Calculated properties

Cs2Te3 [Cmc21], temperature: 300 by Boltzmann equation in r2SCAN+rVV10 -> average frequency-normalised phonon linewidth at room temperature (Boltzmann transport, r2SCAN) 3.86 %
Y5Si2.25In0.75 [P63/mcm], random mixed crystal by r2SCAN -> volume per atom 25.9 Å3/atom
Mg4In7Sn [P-1] by r2SCAN -> unscreened Drude plasma energy 6.67 eV, minimum principal-axis bare plasma energy ħω_p,min 6.50 eV, lowest-energy plasmon 11.53 eV, quasi-static Q_LSPR (−ε1/ε2) at 633 nm 2.0, fraction of incident sunlight absorbed by an opaque specimen 12 %, light transmittance τv of a 10 nm layer 13 %
HfTiZnN [P2/c], 2 + 2 superlattice by WC (remark: doubtful: it includes the strain energy of another functional's geometry) -> ΔHf -1.19 eV/atom
Ba2Pd4SbAs3 [P-4m2] by r2SCAN -> calculated band gap including spin-orbit coupling 0.00 eV
Sc2Ag8Zn [C2/m] by r2SCAN -> reflectance trough wavelength 460 nm, R at the reflectance dip 47 %
Cu2AuZn [P4/mmm] by r2SCAN -> interband part of Im ε(ω) at a photon energy of 0.5 eV 77, interband part of Im ε(ω) at a photon energy of 0.75 eV 27, interband part of Im ε(ω) at a photon energy of 1 eV 10, interband part of Im ε(ω) at a photon energy of 1.25 eV 5.6, interband part of Im ε(ω) at a photon energy of 1.5 eV 3.7, interband part of Im ε(ω) at a photon energy of 2 eV 4.5
Ca2VPt7P3 [I-4m2] by r2SCAN -> rigidity modulus 57.2 GPa, tensile modulus 154 GPa, Poisson's ratio σ 0.35, crystal density 12.1 g/cm³, bulk modulus of elasticity 165 GPa, elastic anisotropy (universal index) 0.20
C16H8N2 [P-1], at 2 GPa by HSE06+D3(BJ) -> calculated VBM–CBM gap 1.90 eV
KHgSbS3 [C2/c], antimony-121 Mössbauer spectra by r2SCAN+rVV10 -> Sb Mössbauer shift δ (w.r.t. InSb) -2.91 mm/s, Sb Mössbauer quadrupole coupling constant e²qQ 12.68 mm/s, Vzz(Sb) -28.9 ×10²¹ V/m², quadrupole asymmetry parameter for antimony 0.08
MgScRhO4 [Imma] by r2SCAN -> rms vibrational amplitude of Rh in the a direction at 298 K 0.058 Å, root-mean-square displacement of rhodium atoms along b at 298 K 0.053 Å, rms displacement of Rh along c at 298 K 0.057 Å, rms vibrational amplitude of O in the a direction at 298 K 0.072 Å, root-mean-square displacement of oxygen atoms along b at 298 K 0.071 Å, rms displacement of O along c at 298 K 0.074 Å
BaLu2S4 [Pnma], at 300 K by r2SCAN -> median heat-carrier MFP 49 nm, median group velocity of heat-carrying phonons 2.2 km s⁻¹, median lifetime of heat-carrying phonons 20 ps
Ag2HgSiSe2S2 [P1], carriers: holes, per-atom: 0.05 by r2SCAN -> r2SCAN superconducting transition temperature at a doping of 0.05 holes per atom 5.4 K, anisotropic Tc at a doping of 0.05 holes per atom (r2SCAN) 5.9 K, λ (r2SCAN, 0.05 holes/atom) 1.227, logarithmic average frequency of the Eliashberg function α²F(ω) from r2SCAN with 0.05 doped holes per atom 5.2 meV
BaCa2Ag3 [P4/mmm] by r2SCAN -> nearest-neighbour bond length d(Ca–Ag) 3.14 Å, nearest-neighbour bond length d(Ba–Ag) 3.55 Å
C7H11NO5 [P-1] by HSE06+D3(BJ) (remark: doubtful: the cell may not be fully relaxed) -> calculated minimum direct energy gap 3.936 eV, direction-averaged hole mass mh (harmonic mean) 6.711 m_0
Zn4SeS2Te [I-4] by LDA -> calculated VBM–CBM gap 1.30 eV